compound, symmetry, theory, result
FeO3Rb, "Pnma, orthorhombic", DFT-r2SCAN, volume of the conventional unit cell 343.0 Å³; number of atoms in the cell 20; volume per atom 17.15 Å³
HMoO5Rb3, "Cc, monoclinic", DFT-r2SCAN, volume of the conventional unit cell (Z = 4) 751.6 Å³; volume per atom 18.79 Å³
Rb2Li2ZrTe4, C222, PET-OMAD-S (machine-learned potential), volume of the conventional unit cell 622.2 Å³; number of atoms in the cell 18
InNaSe2, "R-3m, rhombohedral", DFT-r2SCAN, "volume of the conventional unit cell (hexagonal axes, 12 atoms) 288.8 Å³"
AgLiMgSe3SiTe, "P1, triclinic", MACE-MPA-0 (machine-learned potential), volume of the conventional unit cell (Z = 1) 211.8 Å³
Y3Ru2Sn, P4/mmm, DFT-r2SCAN, volume of the conventional unit cell (6 atoms) 131.1 Å³
CuRhScZr, "F-43m, cubic", TM, volume of the conventional unit cell 272.0 Å³; number of atoms in the cell 16
Li2O3Si, "Cc, monoclinic", SevenNet-l3i5 (machine-learned potential), volume of the conventional unit cell (24 atoms) 245.2 Å³; volume per atom 10.22 Å³
CuLaPtSn2, "P21/m, monoclinic", DFT-r2SCAN, volume of the conventional unit cell 221.5 Å³; number of atoms in the cell 10
AgBaIn2Sn, "I4mm, tetragonal", DFT-r2SCAN, volume of the conventional unit cell (10 atoms) 284.9 Å³
GdLu3S6, R3, DFT-PBE, "volume of the conventional unit cell (hexagonal axes, Z = 3) 737.4 Å³"
CuHg2InTe4, "Cm, monoclinic", vdW-DF3-opt1, volume of the conventional unit cell (16 atoms) 519.6 Å³
AsO8Sr3V, "R3m, rhombohedral", DFT-HSE06, "volume of the conventional unit cell (hexagonal axes, 39 atoms) 548.4 Å³; volume per atom 14.06 Å³"
BiFNa2Sr, "P4/mmm, tetragonal", DFT-PBEsol, volume of the conventional unit cell 119.2 Å³; number of formula units Z 1; volume per atom 23.84 Å³
Y2SbO2, I4/mmm, MS1, volume of the conventional unit cell (10 atoms) 197.4 Å³
CdHg2S2Se, "Cmc21, orthorhombic", r2SCAN+rVV10, volume of the conventional unit cell (24 atoms) 636.0 Å³
GeS2Sc4Se, "P2/m, monoclinic", DFT-r2SCAN, volume of the conventional unit cell 153.8 Å³; number of atoms in the cell 8
CoCsFeO4, "R3, rhombohedral", r2SCAN+U, volume of the conventional unit cell (hexagonal axes) 413.5 Å³; number of formula units Z 3
ordered Ga0.5Al1.5O3, "R3, rhombohedral", DFT (LDA), volume of the conventional unit cell (hexagonal axes) 257.6 Å³; number of atoms in the cell 30
pyrite-type O2Pt, -, vdW-DF3-opt2, volume of the conventional unit cell 120.2 Å³; number of atoms in the cell 12
BeHg4S5, "I-4, tetragonal", DFT-HSE06, volume of the conventional unit cell (Z = 2) 461.2 Å³; volume per atom 23.06 Å³
AsHgInSe, "R3m, rhombohedral", DFT-r2SCAN, "volume of the conventional unit cell (hexagonal axes, 12 atoms) 348.8 Å³"
Ca3Ag2Ge4, C2/m, MACE-MPA-0 (machine-learned potential), volume of the conventional unit cell 411.1 Å³; number of formula units Z 2; volume per atom 22.84 Å³
CsSbTe4, C2/c, r2SCAN+rVV10, volume of the conventional unit cell 991.2 Å³; number of formula units Z 4